First-principles data

MgSc2GeO6 [R3] by DFT-PBEsol → unit cell volume (hexagonal axes) 317.7 Å³, number of formula units Z 3
Hf2W2C3N [P6_3/mmc, No. 194] by DFT-PBE → unit cell volume (16 atoms) 179.7 Å³
Nb4VMo [P-3m1, No. 164] by DFT-PBEsol → unit cell volume (Z = 1) 98.17 Å³
La3Rh4P4 [Immm, No. 71] by DFT (r2SCAN) → unit cell volume 409.6 Å³, number of formula units Z 2
hcp Pt [P63/mmc] by MACE-MPA-0 (machine-learned potential) → unit cell volume (2 atoms) 31.75 Å³
AlPO4 [Cmcm] by hybrid DFT (HSE06) → unit cell volume (Z = 4) 232.4 Å³
Y2PdPt [P2_1/m, No. 11] by DFT (r2SCAN) → unit cell volume (8 atoms) 177.3 Å³
InGa3AsSb3 [Pm, No. 6] by PET-MAD-S 1.6 (machine-learned potential) → unit cell volume 230.7 Å³, number of formula units Z 1
Fr3InCl6 [R-3c, No. 167] by r²SCAN+rVV10 → unit cell volume (hexagonal axes) 2332 Å³, number of formula units Z 6
Li4OBrCl [Cmcm, No. 63] by hybrid DFT (HSE06) → unit cell volume 395.2 Å³, number of atoms in the cell 28
HfNb2O7 [C2/c, No. 15] by hybrid DFT (HSE06) → unit cell volume (40 atoms) 490.8 Å³, volume per atom 12.27 Å³
YV2Sn2 [I4/mmm, No. 139] by OFR2 → unit cell volume (Z = 2) 203.8 Å³
RuGe4P4 [P1, No. 1] by DFT (r2SCAN) → unit cell volume (Z = 1) 163.3 Å³
In3S4 [Cmmm, No. 65] by r²SCAN-L → unit cell volume (Z = 2) 319.7 Å³
TiMoCSn [Pmm2, No. 25] by DFT-PBEsol → unit cell volume (Z = 1) 69.31 Å³, volume per atom 17.33 Å³
Pd2Se3 [R-3m] by optB86b-vdW → unit cell volume (hexagonal axes) 587.7 Å³, number of atoms in the cell 30
ScAl4InN6 [Cm] by vdW-DF-cx → unit cell volume (Z = 2) 234.9 Å³, volume per atom 9.787 Å³
Mg2CdFeO4 [P4/mmm, No. 123] by DFT-PBEsol → unit cell volume (8 atoms) 93.01 Å³
B2 IrAl [Pm-3m, No. 221] by rSCAN → unit cell volume (Z = 1) 26.89 Å³
Be [P63/mmc] by DFT (r2SCAN) → unit cell volume 15.82 Å³, number of atoms in the cell 2
Al5InP2As3Sb [Cm, No. 8] by DFT (r2SCAN) → unit cell volume (Z = 2) 572.8 Å³, volume per atom 23.87 Å³
Fe4Co3Ni [Cmmm, No. 65] by MACE-MPA-0 (machine-learned potential) → unit cell volume (Z = 2) 186.9 Å³
Si3O4 [P4/nmm, No. 129] by DFT (r2SCAN) → unit cell volume (Z = 4) 521.4 Å³, volume per atom 18.62 Å³
Hf3N2O3 [Cmcm, No. 63] by r²SCAN+rVV10 → unit cell volume 443.4 Å³, number of atoms in the cell 32